| Crystal | Space group | System | Method | Calculated band gap [eV] |
|---|---|---|---|---|
| Ca₄Se₃ | R-3m | +1% biaxial strain in the (11-20) plane | r2SCAN meta-GGA | 0.00 |
| L12 TiZn3 | Pm-3m | - | OFR2 | 0.00 |
| CdAl2F8 | P42/n | - | r2SCAN+rVV10 | 5.95 |
| Ca₄SnAs | P4/mmm | - | r2SCAN meta-GGA | 0.00 |
| Mg9Be6O4N7F | P1 | - | GW (G0W0 from r2SCAN) | 6.00 |
| rhombohedral perovskite potassium niobium oxide | - | +1.5% uniaxial strain along [1-100] | DFT (PBEsol) | 1.91 |
| Ba₄CaZr₅O₁₅ | I-42m | - | HSE06 hybrid DFT | 4.86 |
| BaAsF5 | P-1 | - | HSE06 hybrid DFT | 6.98 |